According to r2SCAN with spin–orbit coupling, Pb2PdBr6 in No. 14 (remark: The undoped crystal's own electrons and holes change the coefficient by 10 μV/K or more up to 10¹⁸ per cm³ at 900 K, and the second set's often at heavier doping and lower temperature too. Those values hang on the gap, and on giving electrons and holes the same relaxation time. r2SCAN usually makes a gap too narrow. HSE06 gives these bands a gap of 2.34 eV) has a thermoelectric power of the undoped crystal along its lowest-resistivity direction at 900 K of 85 μV K⁻¹, a S (undoped, second-best conducting axis, 600 K) of -197 μV K⁻¹, a S (undoped, second-best conducting axis, 900 K) of -31 μV K⁻¹, an intrinsic Seebeck coefficient along the least conductive principal axis at 600 K of -774 μV K⁻¹ and an intrinsic Seebeck coefficient along the least conductive principal axis at 900 K of -506 μV K⁻¹.
At the r2SCAN with spin–orbit coupling level, K2Cd2O3 in P21/c (remark: The undoped crystal's own electrons and holes change the coefficient by 10 μV/K or more up to 10¹⁸ per cm³ at 900 K, and the second set's often at heavier doping and lower temperature too. Those values hang on the gap, and on giving electrons and holes the same relaxation time. r2SCAN usually makes a gap too narrow. HSE06 gives these bands a gap of 1.93 eV) shows a thermopower S (undoped, T = 600 K) of -745 μV K⁻¹ and a thermopower S (undoped, T = 900 K) of -536 μV K⁻¹.
At the r2SCAN with spin–orbit coupling level, ZrP2 in Pnma (remark: The undoped crystal's own electrons and holes change the coefficient by 10 μV/K or more up to 10²¹ per cm³ at 300 K, up to 10²¹ at 600 K and up to 10²¹ at 900 K, and the second set's often at heavier doping and lower temperature too. Those values, of which some even have their sign reversed, hang on the overlap, and on giving electrons and holes the same relaxation time. r2SCAN can close a real gap. HSE06 gives these bands no gap) shows an intrinsic Saa(300 K) of -18 μV K⁻¹, an intrinsic Saa(600 K) of -34 μV K⁻¹, an intrinsic Saa(900 K) of -45 μV K⁻¹, a Seebeck coefficient Sb of the undoped material at room temperature of 19 μV K⁻¹, a Seebeck coefficient Sb of the undoped material at 600 K of 24 μV K⁻¹ and a Seebeck coefficient Sb of the undoped material at 900 K of 21 μV K⁻¹.
According to r2SCAN with spin–orbit coupling, MgHg2Cd2Se5 in No. 119 (remark: The undoped crystal's own electrons and holes change the coefficient by 10 μV/K or more up to 10¹⁸ per cm³ at 600 K and up to 10¹⁹ at 900 K, and the second set's often at heavier doping and lower temperature too. Those values, of which some even have their sign reversed, hang on the gap, and on giving electrons and holes the same relaxation time. r2SCAN usually makes a gap too narrow. HSE06 gives these bands a gap of 0.87 eV) has an intrinsic Saa(300 K) of -596 μV K⁻¹, an intrinsic Saa(600 K) of -291 μV K⁻¹, an intrinsic Saa(900 K) of -189 μV K⁻¹, a thermoelectric power of the undoped crystal parallel to the c axis at room temperature of -751 μV K⁻¹, a thermoelectric power of the undoped crystal parallel to the c axis at 600 K of -404 μV K⁻¹ and a thermoelectric power of the undoped crystal parallel to the c axis at 900 K of -286 μV K⁻¹.
According to r2SCAN with spin–orbit coupling, SrCuP in No. 194 (remark: The undoped crystal's own electrons and holes change the coefficient by 10 μV/K or more up to 10²⁰ per cm³ at 300 K, up to 10²⁰ at 600 K and up to 10²⁰ at 900 K, and the second set's often at heavier doping and lower temperature too. Those values hang on the overlap, and on giving electrons and holes the same relaxation time. r2SCAN can close a real gap. HSE06 gives these bands a gap of 0.35 eV) has an intrinsic Saa(300 K) of 7 μV K⁻¹, an intrinsic Saa(600 K) of 20 μV K⁻¹, an intrinsic Saa(900 K) of 27 μV K⁻¹, a thermoelectric power of the undoped crystal parallel to the c axis at room temperature of -40 μV K⁻¹, a thermoelectric power of the undoped crystal parallel to the c axis at 600 K of -59 μV K⁻¹ and a thermoelectric power of the undoped crystal parallel to the c axis at 900 K of -84 μV K⁻¹.
At the r2SCAN with spin–orbit coupling level, iridium trifluoride in No. 167 (remark: The undoped crystal's own electrons and holes change the coefficient by 10 μV/K or more up to 10¹⁸ per cm³ at 900 K, and the second set's often at heavier doping and lower temperature too. Those values hang on the gap, and on giving electrons and holes the same relaxation time. r2SCAN usually makes a gap too narrow. HSE06 gives these bands a gap of 3.11 eV) shows an intrinsic Saa(900 K) of -563 μV K⁻¹ and a thermoelectric power of the undoped crystal parallel to the c axis at 900 K of -555 μV K⁻¹.
According to HSE06 with spin–orbit coupling, yttrium sulfide in No. 62 has an intrinsic Saa(900 K) of -290 μV K⁻¹, a Seebeck coefficient Sb of the undoped material at 900 K of -601 μV K⁻¹ and a thermoelectric power of the undoped crystal parallel to the c axis at 900 K of -266 μV K⁻¹.
According to r2SCAN with spin–orbit coupling, beta-iron tetraphosphide (remark: The undoped crystal's own electrons and holes change the coefficient by 10 μV/K or more up to 10¹⁸ per cm³ at 900 K, and the second set's often at heavier doping and lower temperature too. Those values hang on the gap, and on giving electrons and holes the same relaxation time. r2SCAN usually makes a gap too narrow) has a thermopower S (undoped, T = 900 K) of -123 μV K⁻¹.